Computed values

At the r2SCAN+D3(BJ) level, Nb8Te3S (I4mm, #107) shows a unit cell volume of 499.0 Å³ and a number of atoms in the cell of 24.
According to PBE+D3(BJ), wurtzite cadmium(II) selenide (P6_3mc, #186) has a unit cell volume of 114.2 Å³ and a number of formula units Z of 2.
At the DFT (PBE) level, mercury gallium telluride (I-4, #82) shows a unit cell volume of 471.5 Å³, a number of atoms in the cell of 14 and a volume per atom of 33.68 Å³.
At the DFT-LDA level, lead(II) selenide (P6_3/mmc, #194) shows a unit cell volume of 137.8 Å³, a number of formula units Z of 2 and a volume per atom of 34.45 Å³.
According to r2SCAN+rVV10, disodium tellurite (P2_1/c, #14) has a unit cell volume of 337.0 Å³, a number of atoms in the cell of 24 and a volume per atom of 14.04 Å³.
At the PET-OMat-S (machine-learned potential) level, Ba3SrZn2P2Sb2 (Pm, #6) shows a unit cell volume of 337.5 Å³, a number of atoms in the cell of 10 and a volume per atom of 33.75 Å³.
At the DFT-LDA level, ScGeSbTe4 (R3m, #160) shows a unit cell volume (hexagonal axes) of 598.6 Å³, a number of atoms in the cell of 21 and a volume per atom of 28.51 Å³.
At the SevenNet-0 (machine-learned potential) level, Ta3Mo2VC6 (Pm, #6) shows a unit cell volume (12 atoms) of 128.4 Å³.
According to PET-OMAD-S (machine-learned potential), Cs4SnTe2S2 (Cmm2, #35) has a unit cell volume (Z = 2) of 770.7 Å³.
At the DFT (PBEsol) level, SnCd3Se4 (I4/mmm, #139) shows a unit cell volume (Z = 2) of 372.2 Å³ and a volume per atom of 23.26 Å³.
According to hybrid DFT (HSE06), YZn3N3 (P6_3/mmc, #194) has a unit cell volume (Z = 2) of 172.9 Å³.
According to DFT (r2SCAN), Tb6TcO12 (R-3, #148) has a unit cell volume (hexagonal axes) of 776.3 Å³ and a number of formula units Z of 3.
At the PET-OMAD-S (machine-learned potential) level, HfTaNbC3 (I4mm, #107) shows a unit cell volume (Z = 2) of 136.2 Å³ and a volume per atom of 11.35 Å³.
According to r2SCAN+rVV10, Ba2BiNbO6 (R-3) has a unit cell volume (hexagonal axes) of 468.6 Å³ and a number of formula units Z of 3.
At the PET-OMat-S+D3(BJ) (machine-learned potential) level, In2IBr (P-1, #2) shows a unit cell volume of 313.2 Å³ and a number of formula units Z of 2.
At the DFT (r2SCAN) level, dysprosium orthoborate (C2/c, #15) shows a unit cell volume (Z = 12) of 651.0 Å³.
At the r2SCAN+U level, Rb2U(PO4)2 (P-3, #147) shows a unit cell volume of 240.1 Å³, a number of formula units Z of 1 and a volume per atom of 18.47 Å³.
At the DFT (r2SCAN) level, C14 TiCr2 (P6_3/mmc, #194) shows a unit cell volume of 159.0 Å³ and a number of formula units Z of 4.
At the DFT (r2SCAN) level, NaCa6Mn7Te14 (P2/c) shows a unit cell volume of 1791 Å³ and a number of formula units Z of 2.
At the DFT (r2SCAN) level, 3C-carborundum shows a unit cell volume (Z = 4) of 82.67 Å³.
At the hybrid DFT (HSE06) level, β-Zn2P2O7 (C2/m) shows a unit cell volume (22 atoms) of 239.1 Å³.
According to PBE+D3(BJ), In4SeS3 (Pm, #6) has a unit cell volume (8 atoms) of 192.8 Å³.
According to DFT (r2SCAN), Ca2MoO4 (Pbam, #55) has a unit cell volume (Z = 2) of 177.1 Å³ and a volume per atom of 12.65 Å³.
According to PET-MAD-S 1.6 (machine-learned potential), Zr2Rh6B (Fm-3m, #225) has a unit cell volume of 515.4 Å³ and a number of formula units Z of 4.